Calculated properties

## orthorhombic CaPdGa2 [Cmcm, no. 63]
r2SCAN meta-GGA results
elastic constant C44: 25.9 GPa
elastic constant C55: 58.6 GPa
elastic constant C66: 21.6 GPa

## monoclinic BaAg2SiTeSe3 [Cm, no. 8]
r²SCAN+rVV10 results
DOS effective mass m_d* of the conduction band: 0.19 m_0
effective density of states in the conduction band at 300 K: 2e+18 per cm³
energy difference between the first and second conduction bands: 1.76 eV
effective mass of holes: 0.41 m_0
density of states effective mass of holes: 0.42 m_0
hole effective density of states (Nv) at 300 K: 6.8e+18 per cm³

## tetragonal Ta4MoC4 [I4/m, no. 87], (310) surface plane
r2SCAN meta-GGA results
workfunction: 3.69 eV

## trigonal Sr3MgV2O9 [P-3m1, no. 164]
r2SCAN meta-GGA results
ΔE_hull: 92 meV per atom
E_coh: 5.81 eV/atom
ρ_calc: 5.09 g/cm^3

## Zr9O10 [C2]
HSE06 hybrid DFT results
calculated bandgap: 0.46 eV

## monoclinic Sr3Y2UP6 [C2/m, no. 12]
r²SCAN+rVV10 results
strontium phonon band centre: 124 cm^-1
yttrium phonon band centre: 145 cm^-1
uranium phonon band centre: 118 cm^-1
phosphorus phonon band centre: 239 cm^-1

## monoclinic Sr5Pt2CuAgSb4Cl2 [P2/m, no. 10]
r²SCAN+rVV10 results
elongation of the Wulff shape: 1
flatness of the equilibrium crystal habit: 4.3
Wulff area fraction of the main facet family: 71 %
Wulff-averaged surface energy: 0.39 J/m²
5 nm particle formation energy: -1.203 eV/atom
sphericity of the Wulff shape: 0.64

## orthorhombic SbAsSe3 [Pnma, no. 62], Se monovacancy (V_{Se}), Wyckoff position 4c at (0.5, 0.25, 0.12)
DD-RSH-CAM results
remark: further charges may be stable
(+2/-2) thermodynamic transition level above the valence band edge: 0.74 eV
(+2/-2) thermodynamic transition level below the conduction band edge: 0.09 eV

## tetragonal AgIn2AsTe2 [I-4m2, no. 119]
HSE06 hybrid DFT results
wavenumber of the most intense infrared band (HSE06): 206 cm^-1
HSE06 I_IR of the most intense line: 324 km/mol per formula unit
summed intensity of all IR-active modes per unit volume with the HSE06 hybrid functional: 4.35 km/mol per Å³
relative contribution of the most intense peak to the total infrared intensity at the HSE06 level: 39 %
highest zone-centre vibrational wavenumber from HSE06, excluding the LO shift: 208 cm^-1

## DyFe2O6 [P-31m]
TASK results
N(E) within ~0.2 eV of E_F: 0.565 states/eV per atom
spin polarization near the Fermi level: 99.76 %
maximum local spin moment: 4.870 μB

## rhombohedral Sn2GeSi2 [R-3m, no. 166], (0001) biaxial strain, ε = -1.6%
r²SCAN+SOC results
N(E) within ~0.2 eV of E_F: 0.126 states/eV per atom
E_strain: 5.738 meV per atom
avg. in-plane stress (+ = tension): -2.181 GPa

## hexagonal LaGaAl [P63/mmc, no. 194], (10-12) surface plane
r2SCAN meta-GGA results
surface energy γ: 1.03 J/m²